First-principles data

| Crystal | Space group | Theory | Result |
|---|---|---|---|
| Ga2Sn | Fd-3m | DFT (r2SCAN) | energy above hull 216 meV/atom; cohesive energy 2.76 eV/atom; states at Fermi level 0.45 per eV per atom; unenhanced Sommerfeld coefficient 3.18 mJ/(mol K²); density 6.76 g/cm³; formation energy with spin-orbit coupling 0.220 eV/atom |
| Ce1 Na2 Se4 Sn1 | P2/m | r2SCAN+rVV10 | energy above hull 30 meV/atom; cohesive energy 3.97 eV/atom; states at Fermi level 0.93 per eV per atom; unenhanced Sommerfeld coefficient 17.52 mJ/(mol K²); density 4.94 g/cm³; formation energy with spin-orbit coupling -1.357 eV/atom |
| Cr2RuN | R3m | DFT (r2SCAN) | energy above hull 138 meV/atom; cohesive energy 4.81 eV/atom; states at Fermi level 0.62 per eV per atom; unenhanced Sommerfeld coefficient 5.80 mJ/(mol K²); density 8.33 g/cm³ |
| Ag2 La1 Zn3 | P6/mmm | DFT (r2SCAN) | energy above hull 0.0 meV/atom; cohesive energy 2.64 eV/atom; states at Fermi level 0.49 per eV per atom; unenhanced Sommerfeld coefficient 6.90 mJ/(mol K²); density 7.95 g/cm³ |